First-principles data

* cubic BaZrO₃: GGA-PBE volume of the unit cell (5 atoms) 75.75 Å³
* tetragonal LiMg₂InTe₄ (space group I4̄, #82): HSEsol volume of the unit cell (Z = 2) 522.7 Å³
* orthorhombic Zr₃MnNi₂Si₆ (space group Immm, #71): GGA-PBE volume of the unit cell (48 atoms) 693.6 Å³, volume per atom 14.45 Å³
* orthorhombic Fe₂Co₂SiGe (space group Pmn2₁, #31): GGA-PBEsol volume of the unit cell 131.9 Å³, number of atoms in the cell 12, volume per atom 10.99 Å³
* monoclinic TaVO₅ (space group Pm, #6): PET-OMat-S (machine-learned potential) volume of the unit cell (Z = 1) 90.91 Å³
* rhombohedral RbLiTaNbO₆ (space group R3m, #160): r2SCAN meta-GGA volume of the unit cell (hexagonal axes) 387.4 Å³, number of formula units Z 3, volume per atom 12.91 Å³
* monoclinic La₃YTe₄F₄ (space group P2/m, #10): r2SCAN meta-GGA volume of the unit cell 330.3 Å³, number of atoms in the cell 12, volume per atom 27.53 Å³
* Sn2Si2CGe3 (space group R3m): GFN1-xTB (tight binding) volume of the unit cell (hexagonal axes) 519.1 Å³, number of formula units Z 3
* monoclinic Tl₂CrO₄ (space group C2/m, #12): GGA-PBE volume of the unit cell (28 atoms) 554.7 Å³
* orthorhombic MgSiB₄ (space group Cmmm, #65): MACE-MPA-0 (machine-learned potential) volume of the unit cell (48 atoms) 429.2 Å³
* monoclinic CaTi₂S₄ (space group P2/m, #10): PET-OMat-S (machine-learned potential) volume of the unit cell 141.2 Å³, number of formula units Z 1
* cubic Laves phase YRh₂: r2SCAN meta-GGA volume of the unit cell 421.7 Å³, number of formula units Z 8
* monoclinic Sc₇Zr₂S₁₁ (space group C2/m, #12): r²SCAN+rVV10 volume of the unit cell (Z = 6) 2274 Å³
* cubic Cu₆SnMoS₈ (space group F4̄3m, #216): GGA-PBEsol volume of the unit cell 1228 Å³, number of formula units Z 4
* cubic SiC₂N₄ (space group Pn3̄m, #224): r2SCAN meta-GGA volume of the unit cell 293.1 Å³, number of formula units Z 2
* tetragonal ZrTiGe (space group P4/nmm, #129): r2SCAN meta-GGA volume of the unit cell (6 atoms) 109.4 Å³